We ran r²SCAN on Ga3Ni2Co [P4/mmm, no. 123] and found that its volume of the unit cell is 71.28 Å³ and its number of atoms in the cell is 6.